Simulation summary

SrIn2Bi2 [#63] by r²SCAN+rVV10 → density of states at the Fermi level with spin-orbit coupling 0.49 per eV per atom
LiBiSe2 [#92] by HSEsol → calculated direct gap E_g^dir 0.88 eV, calculated density 6.56 g/cm^3, decomposition energy ΔE_d (compound minus competing phases) 22 meV/atom
BaMnPF [P4/nmm] by r²SCAN and HSE06 → total (electronic + ionic) dielectric constant 12
KRb3Li2Bi2 [#6] by HISS → speed of sound (longitudinal, polycrystalline) 2.437 km s⁻¹, speed of sound (shear waves, polycrystal) 1.364 km s⁻¹, Debye temperature (elastic) 131.6 K
La3In2Si [#164] by DFT (PBEsol) (remark: without LO-TO splitting) → ω_max(Γ) 193 cm⁻¹
Ca2PdCu3Sb4 [#115] by DFT (r2SCAN) → formation enthalpy -0.5 eV per atom
BaZn2Si2 [#139] by DFT (r2SCAN) → phonon cutoff energy 47 meV
strontium triarsenide (SrAs3) [#12] by r²SCAN+rVV10 → ⟨q_Bader⟩(Sr) 1.43 e, ⟨q_Bader⟩(As) -0.48 e
CaSc4Au5 [#123] by DFT (r2SCAN) → Ca 3d partial density of states at the Fermi level per eV per Ca atom 0.40, Sc 3d partial density of states at the Fermi level per eV per Sc atom 0.74, Au 5d partial density of states at the Fermi level per eV per Au atom 0.077
HfGe [#194] by DFT (r2SCAN) → cell volume per atom 20 Å3/atom
LaAu [#62] by DFT (r2SCAN) → shear elastic modulus 18 GPa, Young modulus 51 GPa
C12H12BIN8Pb(011) surface [#2], outermost layer I (out of CNH3I), subsurface H, Pb, C (out of C2H), N, half a layer of H, CH (out of C2H), NH, C, C2N, CNH3 (out of CNH3I) and CH by r²SCAN+rVV10 → surface energy 0.2 J/m^2
Lu2YBiO6 [#146] by DFT (r2SCAN) → formation enthalpy -3.2 eV per atom
Cu3TaTe4 [P-43m], interstitial Ta by r²SCAN+rVV10 with HSE06 band edges → acceptor ionization energy (0/1−) 1.48 eV, E_c − ε(0/1−) 0.24 eV
AgAlCl5 [#15] by r²SCAN+rVV10 → ⟨q_Bader⟩(Ag) 0.86 e, ⟨q_Bader⟩(Al) 2.46 e, ⟨q_Bader⟩(Cl) -0.66 e
AuBiO2 [#12], neutral Bi-on-Au antisite (site 2 of 2), supercell size: 32 atoms by DD-RSH-CAM (remark: doubtful) → calculated largest gap near E_F 0.773 eV
TiV2Fe3 [#123] by DFT (r2SCAN) → average imaginary part of the interband relative permittivity (800–2500 nm) 31
La2Rh [#62] by DFT (r2SCAN) → imaginary part of the interband dielectric function at 3 eV 15, imaginary part of the interband dielectric function at 5 eV 7.4
PdNiP [#189] by rMS-RPBEl → formation enthalpy -0.5 eV per atom
orthorhombic bismuth triborate, self-trapped electron polaron by DFT (r2SCAN) → energy gain of the trapped state over the delocalized state 0.61 eV, level position below the CBM 1.79 eV, lattice distortion energy 1.18 eV, activation energy for hopping 0.26 eV
Tl2HgCl3F [#71] by r²SCAN+rVV10 → calculated smallest direct gap including spin–orbit coupling (SOC) 2.69 eV
Ca5MoN5 [#57] by DFT (r2SCAN) → closest Mo–N contact distance 1.86 Å, closest Ca–N contact distance 2.37 Å
ScCu5Sn2 [#123] by DFT (r2SCAN) → mean Sc Bader volume 11.0 Å³, mean Cu Bader volume 14.1 Å³, mean Sn Bader volume 20.5 Å³
YSc2HfN4 [#10] by DFT (r2SCAN) → closest Sc–N contact distance 2.25 Å, closest Hf–N contact distance 2.26 Å, closest Y–N contact distance 2.35 Å